According to HSE06, the (100) surface plane of orthorhombic AgHg2BS4 (#31) (terminated by AgBS2 over S, from the bulk band edges) has a conduction band minimum below the vacuum level of 4.70 eV. According to r²SCAN, monoclinic RbTl(H2PO4)2 (#4) has a n(Rb 4p) per atom summed over filled states of 6.0, a mean energy of the filled rubidium 4p states measured from the valence band edge of -8.21 eV, a n(Tl 6s) per atom summed over filled states of 1.9, a mean energy of the filled thallium 6s states measured from the valence band edge of -2.05 eV, a n(Tl 6p) per atom summed over filled states of 0.4 and a mean energy of the filled thallium 6p states measured from the valence band edge of -2.74 eV.